r²SCAN predicts that Zn5PdBa2 in #63 has a resistivity times mean free path along worst axis of 33.2 ×10⁻¹⁶ Ω m². HSE06 + spin-orbit coupling predicts that p-type conduction in La2O4 in #12 has a Seebeck coefficient at 900 K (doping 1e+18 per cm³) of 836 μV/K, a Seebeck coefficient at 900 K (doping 1e+19 per cm³) of 638 μV/K, a Seebeck coefficient at 900 K (doping 1e+20 per cm³) of 440 μV/K and a Seebeck coefficient at 900 K (doping 1e+21 per cm³) of 246 μV/K. r2SCAN with HSE06 band edges gives Y vacancy in Y3InO6 in R-3 (in the growth that favours it most) a formation energy with Fermi level in mid gap of 3.18 eV. MACE-MPA-0 (machine-learned potential) predicts that In7NAs6 in #160 has a formation energy of -0.11 eV/atom. r2SCAN0 predicts that zinc-blende beryllium selenide has a formation energy of -1.02 eV/atom. PBEsol+DMFT gives Cr2NbTe6 in P-31m (remark: not the ground state) a largest lasting moment of a d shell in the paramagnet of 2.936 μB and a largest instantaneous moment of a d shell of 3.244 μB. r2SCAN+rVV10 predicts that TiAl(101) on KCl(110) (rock salt structure) (remark: this method failed a lab check: a work of adhesion's change between two substrates) has a work of separation of 0.490 J/m², a work of adhesion (at most twice the metal's surface energy) of 0.492 J/m² and a contact angle of 139 degrees. GGA-PBEsol gives SrMgSeTe in R3m an elastic constant C13 of 31.61 GPa, an elastic constant C33 of 80.17 GPa, an elastic constant C44 of 29.07 GPa, a Poisson's ratio (Hill average) of 0.277, a longitudinal speed of sound in a polycrystal of 4.077 km/s and a transverse speed of sound in a polycrystal of 2.265 km/s.